DFT results

YScO3(100)/Mo(110) by r2SCAN+rVV10 (remark: this method missed its lab check) => bulk static εzz of the film material (z along the film normal) 20.6, clamped-ion bulk permittivity of the film material in the film thickness direction 4.44
R-3c Al2O3(0001) on Fm-3m Al(111) by r2SCAN+rVV10 (remark: this method missed its lab check) => bulk static εzz of the film material (z along the film normal) 11.2, clamped-ion bulk permittivity of the film material in the film thickness direction 3.08
SiO2(101) (P41212)/1L-MoSe2 by r2SCAN+rVV10 (remark: this method missed its lab check) => bulk static εzz of the film material (z along the film normal) 4.01, clamped-ion bulk permittivity of the film material in the film thickness direction 2.25
SrF2(110)/Pd(110) by r2SCAN+rVV10 (remark: this method missed its lab check) => bulk static εzz of the film material (z along the film normal) 6.49, clamped-ion bulk permittivity of the film material in the film thickness direction 2.18